r2SCAN with spin–orbit coupling predicts that K2SrSe2O8 in R-3m has a valence spin splitting of 0.00 meV, a valence spin splitting coefficient α of 0.00 eV Å, a conduction spin splitting of 0.00 meV and a conduction spin splitting coefficient α of 0.00 eV Å.

r2SCAN with spin–orbit coupling predicts that NaLiBaGeS4 in I-4 has a valence spin splitting of 0.00 meV and a conduction spin splitting of 0.00 meV.

r2SCAN with spin–orbit coupling predicts that GeOSe in Cc has a valence spin splitting of 7 meV, a valence spin splitting coefficient α of 0.16 eV Å, a conduction spin splitting of 7 meV and a conduction spin splitting coefficient α of 0.22 eV Å.

r2SCAN with spin–orbit coupling predicts that strontium bismuth niobate in Cmc21 has a valence spin splitting of 0.00 meV, a conduction spin splitting of 6 meV and a conduction spin splitting coefficient α of 0.18 eV Å.